{"compound": "RuTl2OF5", "space_group": "I4mm", "method": "r2SCAN shifted to the HSE06 gap", "calculated excess of the optical onset over the energy gap [eV]": 0.14, "direct optical absorption onset E_onset at 10 μm⁻¹ [eV]": 3.42, "direct absorption coefficient at 589 nm [per μm]": 0.00, "ideal solar conversion efficiency of a 0.5 micron thick PV cell without phonon-assisted absorption [%]": 3.2}
{"compound": "BiSe2", "space_group": "C2/m", "method": "r2SCAN+rVV10 shifted to the HSE06 gap", "calculated excess of the optical onset over the energy gap [eV]": 0.10, "direct optical absorption onset E_onset at 10 μm⁻¹ [eV]": 1.50, "direct absorption coefficient at 589 nm [per μm]": 19, "ideal solar conversion efficiency of a 0.5 micron thick PV cell without phonon-assisted absorption [%]": 24.2}
{"compound": "ScPSe2S2", "space_group": "P-1", "method": "r2SCAN+rVV10 shifted to the HSE06 gap", "calculated excess of the optical onset over the energy gap [eV]": 0.30, "direct optical absorption onset E_onset at 10 μm⁻¹ [eV]": 3.20, "direct absorption coefficient at 589 nm [per μm]": 0.00, "ideal solar conversion efficiency of a 0.5 micron thick PV cell without phonon-assisted absorption [%]": 10.6}
{"compound": "Ti3SeBr4Cl3", "space_group": "P3", "method": "r2SCAN+U+rVV10 shifted to the HSE06 gap", "calculated excess of the optical onset over the energy gap [eV]": 0.14, "direct optical absorption onset E_onset at 10 μm⁻¹ [eV]": 2.53, "direct absorption coefficient at 589 nm [per μm]": 0.00, "ideal solar conversion efficiency of a 0.5 micron thick PV cell without phonon-assisted absorption [%]": 13.1}
{"compound": "Tb2SiI2", "space_group": "P-3m1", "method": "r2SCAN+rVV10 shifted to the HSE06 gap", "remark": "4f levels left out", "calculated excess of the optical onset over the energy gap [eV]": 0.42, "direct optical absorption onset E_onset at 10 μm⁻¹ [eV]": 0.78, "ideal solar conversion efficiency of a 0.5 micron thick PV cell without phonon-assisted absorption [%]": 4.8}
{"compound": "Ti4O5", "space_group": "I4/m", "method": "r2SCAN+U shifted to the HSE06 gap", "calculated excess of the optical onset over the energy gap [eV]": 0.46, "direct optical absorption onset E_onset at 10 μm⁻¹ [eV]": 1.57, "ideal solar conversion efficiency of a 0.5 micron thick PV cell without phonon-assisted absorption [%]": 19.8}
{"compound": "Pu2CeTl3S6", "space_group": "C2/m", "method": "r2SCAN+rVV10 shifted to the HSE06 gap", "calculated excess of the optical onset over the energy gap [eV]": 0.02, "direct optical absorption onset E_onset at 10 μm⁻¹ [eV]": 3.72, "direct absorption coefficient at 589 nm [per μm]": 0.00, "ideal solar conversion efficiency of a 0.5 micron thick PV cell without phonon-assisted absorption [%]": 11.6}
{"compound": "Fe3O2F4", "space_group": "Cmmm", "method": "r2SCAN+U shifted to the HSE06 gap", "calculated excess of the optical onset over the energy gap [eV]": 1.10, "direct optical absorption onset E_onset at 10 μm⁻¹ [eV]": 3.66, "direct absorption coefficient at 589 nm [per μm]": 0.0086, "ideal solar conversion efficiency of a 0.5 micron thick PV cell without phonon-assisted absorption [%]": 5.8}
{"compound": "Rb2Se5", "space_group": "P2_12_12_1", "method": "r2SCAN+rVV10 shifted to the HSE06 gap", "calculated excess of the optical onset over the energy gap [eV]": 0.13, "direct optical absorption onset E_onset at 10 μm⁻¹ [eV]": 2.04, "direct absorption coefficient at 589 nm [per μm]": 13, "ideal solar conversion efficiency of a 0.5 micron thick PV cell without phonon-assisted absorption [%]": 25.4}
{"compound": "ThCuNaTe3", "space_group": "Cmcm", "method": "r2SCAN+rVV10 shifted to the HSE06 gap", "calculated excess of the optical onset over the energy gap [eV]": 0.33, "direct optical absorption onset E_onset at 10 μm⁻¹ [eV]": 2.63, "direct absorption coefficient at 589 nm [per μm]": 3.2, "ideal solar conversion efficiency of a 0.5 micron thick PV cell without phonon-assisted absorption [%]": 21.8}
{"compound": "AuLiSe", "space_group": "Fddd", "method": "r2SCAN shifted to the HSE06 gap", "calculated excess of the optical onset over the energy gap [eV]": 0.41, "direct optical absorption onset E_onset at 10 μm⁻¹ [eV]": 3.36, "direct absorption coefficient at 589 nm [per μm]": 0.00, "ideal solar conversion efficiency of a 0.5 micron thick PV cell without phonon-assisted absorption [%]": 6.6}
{"compound": "Hg2Cd2ZnSe5", "space_group": "I-4m2", "method": "r2SCAN+rVV10 shifted to the HSE06 gap", "calculated excess of the optical onset over the energy gap [eV]": 0.03, "direct optical absorption onset E_onset at 10 μm⁻¹ [eV]": 2.05, "direct absorption coefficient at 589 nm [per μm]": 11, "ideal solar conversion efficiency of a 0.5 micron thick PV cell without phonon-assisted absorption [%]": 24.5}
{"compound": "OsPm2LiO6", "space_group": "P2_1/c", "method": "r2SCAN shifted to the HSE06 gap", "remark": "4f levels left out", "calculated excess of the optical onset over the energy gap [eV]": 0.28, "direct optical absorption onset E_onset at 10 μm⁻¹ [eV]": 2.88, "direct absorption coefficient at 589 nm [per μm]": 0.00, "ideal solar conversion efficiency of a 0.5 micron thick PV cell without phonon-assisted absorption [%]": 8.0}
{"compound": "CuCs4P2Cl12", "space_group": "C2/m", "method": "r2SCAN+rVV10 shifted to the HSE06 gap", "calculated excess of the optical onset over the energy gap [eV]": 0.04, "direct optical absorption onset E_onset at 10 μm⁻¹ [eV]": 2.26, "direct absorption coefficient at 589 nm [per μm]": 0.00, "ideal solar conversion efficiency of a 0.5 micron thick PV cell without phonon-assisted absorption [%]": 14.2}
{"compound": "InYTeSe", "space_group": "R3m", "method": "r2SCAN+rVV10 shifted to the HSE06 gap", "calculated excess of the optical onset over the energy gap [eV]": 1.60, "direct optical absorption onset E_onset at 10 μm⁻¹ [eV]": 2.48, "direct absorption coefficient at 589 nm [per μm]": 0.056, "ideal solar conversion efficiency of a 0.5 micron thick PV cell without phonon-assisted absorption [%]": 4.0}
{"compound": "ScBi2Cs3S6", "space_group": "C2/m", "method": "r2SCAN+rVV10 shifted to the HSE06 gap", "calculated excess of the optical onset over the energy gap [eV]": 0.51, "direct optical absorption onset E_onset at 10 μm⁻¹ [eV]": 3.13, "direct absorption coefficient at 589 nm [per μm]": 0.00, "ideal solar conversion efficiency of a 0.5 micron thick PV cell without phonon-assisted absorption [%]": 4.4}
{"compound": "Cu2La2O2TeSe", "space_group": "P4mm", "method": "r2SCAN shifted to the HSE06 gap", "calculated excess of the optical onset over the energy gap [eV]": 0.16, "direct optical absorption onset E_onset at 10 μm⁻¹ [eV]": 3.18, "direct absorption coefficient at 589 nm [per μm]": 0.00, "ideal solar conversion efficiency of a 0.5 micron thick PV cell without phonon-assisted absorption [%]": 12.1}
{"compound": "C10H9Cl2N3O5", "space_group": "P-1", "method": "r2SCAN+rVV10 shifted to the HSE06 gap", "calculated excess of the optical onset over the energy gap [eV]": 0.01, "direct optical absorption onset E_onset at 10 μm⁻¹ [eV]": 3.20, "direct absorption coefficient at 589 nm [per μm]": 7.1, "ideal solar conversion efficiency of a 0.5 micron thick PV cell without phonon-assisted absorption [%]": 15.0}
{"compound": "BiCa2", "space_group": "I4/mmm", "method": "r2SCAN shifted to the HSE06 gap+SOC", "calculated excess of the optical onset over the energy gap [eV]": 0.25, "direct optical absorption onset E_onset at 10 μm⁻¹ [eV]": 1.70, "direct absorption coefficient at 589 nm [per μm]": 24, "ideal solar conversion efficiency of a 0.5 micron thick PV cell without phonon-assisted absorption [%]": 10.8}
{"compound": "α-LaS2", "method": "r2SCAN shifted to the HSE06 gap", "calculated excess of the optical onset over the energy gap [eV]": 1.37, "direct optical absorption onset E_onset at 10 μm⁻¹ [eV]": 2.78, "direct absorption coefficient at 589 nm [per μm]": 0.021, "ideal solar conversion efficiency of a 0.5 micron thick PV cell without phonon-assisted absorption [%]": 4.1}
{"compound": "PdHgSe2", "space_group": "C2/m", "method": "r2SCAN+rVV10 shifted to the HSE06 gap", "calculated excess of the optical onset over the energy gap [eV]": 0.79, "direct optical absorption onset E_onset at 10 μm⁻¹ [eV]": 2.16, "direct absorption coefficient at 589 nm [per μm]": 6.5, "ideal solar conversion efficiency of a 0.5 micron thick PV cell without phonon-assisted absorption [%]": 12.1}
{"compound": "CaInCr2O8", "space_group": "I-4m2", "method": "r2SCAN+U shifted to the HSE06 gap", "calculated excess of the optical onset over the energy gap [eV]": 0.11, "direct optical absorption onset E_onset at 10 μm⁻¹ [eV]": 2.09, "direct absorption coefficient at 589 nm [per μm]": 15, "ideal solar conversion efficiency of a 0.5 micron thick PV cell without phonon-assisted absorption [%]": 20.3}
{"compound": "Rb8CmO6", "space_group": "P-1", "method": "r2SCAN+rVV10 shifted to the HSE06 gap", "calculated excess of the optical onset over the energy gap [eV]": 0.07, "direct optical absorption onset E_onset at 10 μm⁻¹ [eV]": 3.48, "direct absorption coefficient at 589 nm [per μm]": 0.012, "ideal solar conversion efficiency of a 0.5 micron thick PV cell without phonon-assisted absorption [%]": 19.5}